Simulation summary

CaFeN [P42/mmc] by PBEsol → total spin moment 0.00 μB per formula unit
RbMn2Cl5 [Cmcm] by r2SCAN+U+rVV10 → total magnetic moment 0.00 μB per formula unit
TlBa2NbO6 [R-3] by HSE06 → total spin moment 0.00 μB per formula unit
Gd2PBr2 [P3m1] by r2SCAN+rVV10 → total spin moment 0.49 μB per formula unit
SrBe2WO6 [I41/a] by r2SCAN → magnetic moment 0.00 μB/formula unit
ThSc4 [Cmmm] by r2SCAN → magnetic moment 0.00 μB per formula unit
CaNiN2 [Pccm] by r2SCAN → net moment 0.00 μB/formula unit
Sn7P4Br4 [C2/m] by r2SCAN → net moment per formula unit 0.00 μB
La2ScFeO6 [P-6m2] by MS2 (remark: another spin order may be lower) → total spin moment 5.0 μB/formula unit
RbKGeF6 [P63mc] by HSEsol → total magnetic moment 0.00 μB/formula unit
Ge2MoN4 [P63] by r2SCAN → net magnetic moment 0.00 μB/formula unit
BeB2 [P63mc] by r2SCAN → total magnetic moment 0.00 μB per formula unit
LiLuO2 [C2/c] by HSE06 → net moment per formula unit 0.00 μB
Mg3FeSi2O8 [Pmc21] by RPBE (remark: other calculations of this phase find no net moment) → total magnetic moment 4.00 μB per formula unit
SiB2 [P6/mmm] by r2SCAN → magnetic moment per formula unit 0.00 μB
MoCo3Pt4 [I4/mmm] by r2SCAN (remark: another spin order may be lower) → total magnetic moment per formula unit 6.99 μB
Pt3Ga5Ge [P3m1] by r2SCAN → magnetic moment 0.00 μB per formula unit
Sc5OsSb3 [P63/mcm] by r2SCAN → magnetic moment 1.49 μB per formula unit
Ni2SiO4 [Fd-3m] by LDA (remark: other calculations of this phase find no net moment) → net moment 4.00 μB/formula unit
TlCuZrS3 [Cmcm] by r2SCAN → total spin moment 0.00 μB per formula unit
Sr2Fe2Ge2N [C2/m] by r2SCAN → total magnetic moment 0.00 μB/formula unit
In2CrBr8 [C2/m] by r2SCAN+U+rVV10 → magnetic moment 0.00 μB per formula unit
Nb5Ga4 [P63/mcm] by r2SCAN → net moment per formula unit 0.00 μB
TiReSe4 [P-6m2] by PBE+D3(BJ) → net magnetic moment 0.43 μB per formula unit